Simulation summary

1. phosphorene/MoSe2 bilayer: r²SCAN+rVV10 with HSE06 band edges electron barrier from the lower sheet into the upper -0.00525 eV
2. GeS/MoS2 bilayer: r²SCAN+rVV10 with HSE06 band edges electron barrier from the lower sheet into the upper 0.978 eV
3. PtSeTe/Mo0.75W0.25Te2 bilayer: r²SCAN+rVV10 with HSE06 band edges electron barrier from the lower sheet into the upper 0.0308 eV
4. ZrSeS/SnSe2 bilayer: r²SCAN+rVV10 with HSE06 band edges electron barrier from the lower sheet into the upper 0.188 eV
5. GaS/WSeTe bilayer: r²SCAN+rVV10 with HSE06 band edges electron barrier from the lower sheet into the upper -0.351 eV
6. MoSeTe on MoTe2: r²SCAN+rVV10 with HSE06 band edges electron barrier from the lower sheet into the upper 0.277 eV